At the DFT-PBEsol level, MgPbSnSe3 (space group P3m1) shows a conventional cell volume of 150.9 Å³ and a number of atoms in the cell of 6.

According to DFT-r2SCAN, Sr₄SbPBr₂ (space group I4̄m2) has a conventional cell volume (16 atoms) of 548.0 Å³.

At the DFT-PBEsol level, In₂NiCo (space group P4/mmm) shows a conventional cell volume of 59.09 Å³, a number of atoms in the cell of 4 and a volume per atom of 14.77 Å³.

According to r2SCAN+rVV10, Li₆TeO₆ (space group R3̄) has a conventional cell volume (hexagonal axes) of 368.5 Å³ and a number of atoms in the cell of 39.

At the PET-OMat-S (machine-learned potential) level, Hf₃Si₃N₈ (space group Imm2) shows a conventional cell volume (28 atoms) of 317.0 Å³ and a volume per atom of 11.32 Å³.

According to DFT-PBE, GaZrSrSb (space group Amm2) has a conventional cell volume (8 atoms) of 221.0 Å³ and a volume per atom of 27.62 Å³.

At the DFT-PBEsol level, Zn₃Mg₃Se₄O₂ (space group R32) shows a conventional cell volume (hexagonal axes) of 698.7 Å³ and a number of formula units Z of 3.

According to DFT-r2SCAN, MoNa₂O₃ (space group C2/m) has a conventional cell volume (Z = 4) of 265.5 Å³.

At the r2SCAN+rVV10 level, HfPu₂Rb₃Te₆ (space group C2/m) shows a conventional cell volume of 882.7 Å³ and a number of atoms in the cell of 24.

According to DFT-PBEsol, Heusler GaCu₂Sc has a conventional cell volume (Z = 4) of 226.6 Å³.

At the DFT (LDA) level, GaIn₅Sb₆ (space group P3m1) shows a conventional cell volume (Z = 1) of 394.3 Å³.

According to DFT-PBEsol, InNaRb₂Cl₄ (space group P2/m) has a conventional cell volume (8 atoms) of 246.1 Å³ and a volume per atom of 30.77 Å³.

According to DFT-PBEsol, Mn₂SrBaF₁₂ (space group R3̄m) has a conventional cell volume (hexagonal axes, 48 atoms) of 619.8 Å³.

At the PET-OMAD-S (machine-learned potential) level, NbTaCN (space group R3m) shows a conventional cell volume (hexagonal axes, 12 atoms) of 129.7 Å³ and a volume per atom of 10.81 Å³.

According to DFT-HSE06, α-TeO₂ (space group P4₁2₁2) has a conventional cell volume (12 atoms) of 184.3 Å³ and a volume per atom of 15.36 Å³.

According to TPSS, YAl₂Sr (space group Fm3̄m) has a conventional cell volume (16 atoms) of 417.5 Å³.